Ta2Pb2CGe3 [Pmm2, orthorhombic] / DFT (PBEsol) / frequency of the lowest Γ-point optical mode (negative values denote imaginary frequencies) -97.75 cm^-1
Zr2In [P6_3/mmc, hexagonal] / DFT (PBEsol) / frequency of the lowest Γ-point optical mode (negative values denote imaginary frequencies) 63.23 cm^-1
TaAsSe [Pbcm, orthorhombic] / DFT (r2SCAN) / frequency of the lowest Γ-point optical mode (negative values denote imaginary frequencies) 75.58 cm^-1
AuAg4 [I4/m, tetragonal], at 10 GPa / EAM (force field) / frequency of the lowest Γ-point optical mode (negative values denote imaginary frequencies) 108.8 cm^-1
ZrPt3S8 [P-3m1] / BEEF-vdW (remark: doubtful: it relaxed to a cell whose proportions differ from the given one's by over 8%) / frequency of the lowest Γ-point optical mode (negative values denote imaginary frequencies) -114.1 cm^-1
TeO3 [R-3c], at 4 GPa / DFT (r2SCAN) / frequency of the lowest Γ-point optical mode (negative values denote imaginary frequencies) 231.5 cm^-1 / Tr(κL)/3 at room temperature 69.67 W/mK / phonon thermal conductivity κph in the plane normal to c at room temperature 59.04 W/mK / lattice thermal conductivity in the c direction at room temperature 90.92 W/mK / orientation-averaged phonon thermal conductivity at room temperature for isotopically pure material 72.56 W/mK
CdAl2GeN4 [I-42m] / PET-OMat-S (machine-learned potential) / frequency of the lowest Γ-point optical mode (negative values denote imaginary frequencies) 144.3 cm^-1 / Tr(κL)/3 at room temperature 43.47 W/mK / phonon thermal conductivity κph in the plane normal to c at room temperature 46.67 W/mK / lattice thermal conductivity in the c direction at room temperature 37.07 W/mK / orientation-averaged phonon thermal conductivity at room temperature for isotopically pure material 47.03 W/mK
Pt2Ag5 [C2/m, monoclinic] / DFT (r2SCAN) / frequency of the lowest Γ-point optical mode (negative values denote imaginary frequencies) 80.64 cm^-1
Ag2CO3 [P21/m], at 5 GPa / MACE-MPA-0 (machine-learned potential) / frequency of the lowest Γ-point optical mode (negative values denote imaginary frequencies) 21.48 cm^-1
ScZrRhCu [F-43m], +1.5% biaxial strain in the (001) plane / DFT (r2SCAN) / frequency of the lowest Γ-point optical mode (negative values denote imaginary frequencies) 72.39 cm^-1
Ca2CuN2 [C2/m, monoclinic] / DFT (r2SCAN) / frequency of the lowest Γ-point optical mode (negative values denote imaginary frequencies) 118.0 cm^-1
ReTiB2 [Amm2, orthorhombic] / DFT (r2SCAN) / frequency of the lowest Γ-point optical mode (negative values denote imaginary frequencies) 205.7 cm^-1
RbLiSO4 [F-43m, cubic] / DFT (PBEsol) / frequency of the lowest Γ-point optical mode (negative values denote imaginary frequencies) -91.00 cm^-1 / average electronic part of the relative permittivity 2.208 / isotropically averaged refractive index n(λ → ∞) 1.486 / birefringence (ne − no) 0.000
BaHBrCl [Pm, monoclinic], (001) in-plane biaxial strain of +1% / DFT (PBEsol) / frequency of the lowest Γ-point optical mode (negative values denote imaginary frequencies) 44.88 cm^-1 / average electronic part of the relative permittivity 3.302 / isotropically averaged refractive index n(λ → ∞) 1.817
Cu2GaBiO6 [R3] / DFT (r2SCAN) / frequency of the lowest Γ-point optical mode (negative values denote imaginary frequencies) 30.26 cm^-1
IrNiCu [I4mm, tetragonal] / DFT (PBEsol) / frequency of the lowest Γ-point optical mode (negative values denote imaginary frequencies) 142.8 cm^-1